Compound & Space group & Functional & Remark & Result \\
\hline
tetragonal samarium iridium germanide SmIr$_2$Ge$_2$ & I4/mmm, no. 139 & HSEsol & another spin order may be lower & total spin moment 5.96 μB/formula unit \\
tetragonal thorium cobalt silicide ThCo$_2$Si$_2$ & I4/mmm, no. 139 & r2SCAN & - & total magnetic moment 1.4 μB/formula unit \\
monoclinic CZSiS & Pc, no. 7 & r2SCAN & - & total magnetic moment 0.00 μB/formula unit \\
hexagonal Pd-Ni compound PdNi$_2$ & P6$_3$/mmc, no. 194 & PBEsol & another spin order may be lower & total magnetic moment 1.55 μB/formula unit \\
monoclinic lithium cobalt orthosilicate & Pm, no. 6 & r²SCAN+U & - & magnetic moment 0.00 μB/formula unit \\
D019 Co$_3$Mo & - & PBEsol+SOC & other calculations of this phase find no net moment & magnetic moment 0.82 μB/formula unit \\
orthorhombic Pt-Co-Pd-Ni compound PtCo$_2$PdNi$_4$ & Pmmm, no. 47 & MS-PBEl & doubtful: the cells may be in different spin or electronic states, so their differences needn't come from the stated change; another spin order may be lower & magnetic moment 7.68 μB per formula unit \\
Zr2FePd9 & P4/mmm & r2SCAN & - & total spin moment per formula unit 0.00 μB \\
Ni2ZnSi & Fm-3m & r2SCAN & - & net magnetic moment per formula unit 0.00 μB \\
orthorhombic europium platinum aluminum germanide EuPtAlGe$_2$ & Imm2, no. 44 & PBEsol & another spin order may be lower & magnetic moment per formula unit 6.77 μB \\
V4Ru2Pt3 & I4/mmm & r2SCAN & - & magnetic moment 0.24 μB per formula unit \\
rhombohedral nickel iron tantalum oxide Ni$_2$FeTaO$_6$ & R3, no. 146 & PBEsol+SOC & other calculations of this phase find no net moment & total spin moment per formula unit 4.99 μB \\
beta-boric oxide & Cmc2$_1$, no. 36 & r2SCAN & - & net magnetic moment per formula unit 0.00 μB \\
tetragonal Hf-Mo-Mn compound HfMo$_2$Mn & P4/nmm, no. 129 & r2SCAN & - & total spin moment per formula unit 0.00 μB \\
Pb5Sb3O12F & P63/m & r2SCAN & - & net magnetic moment per formula unit 0.00 μB \\
PbEuZr2O6 & Imm2 & r2SCAN & - & magnetic moment 7.0 μB/formula unit \\
tetragonal Mn-Fe-Ir-Ga compound Mn$_2$FeIr$_4$Ga & I4/mmm, no. 139 & r2SCAN & - & total spin moment 0.00 μB/formula unit \\
BaTi2P2O & P4/mmm & PBEsol & - & total spin moment per formula unit 0.00 μB \\
orthorhombic lanthanum molybdenum oxide La$_2$MoO$_6$ & Ccce, no. 68 & r2SCAN & - & magnetic moment per formula unit 0.00 μB \\
tetragonal Gd-Al compound Gd$_3$Al & P4mm, no. 99 & HSE06 & not the ground state & total spin moment per formula unit 0.00 μB \\
h-ferrosoferric oxide & Cmcm, no. 63 & r²SCAN+U & - & magnetic moment 0.00 μB per formula unit \\
monoclinic HfBaLi$_2$Si$_2$O$_8$ & C2/m, no. 12 & HSE06 & - & net magnetic moment 0.00 μB per formula unit \\
tetragonal Fe$_{18}$MgLi$_{17}$Se$_{20}$S$_{16}$ & I-4, no. 82 & r²SCAN+rVV10 & - & net moment 0.81 μB per formula unit \\
orthorhombic nickel zirconium oxide NiZr$_2$O$_5$ & Cmcm, no. 63 & PBE+U & - & net magnetic moment per formula unit 0.00 μB \\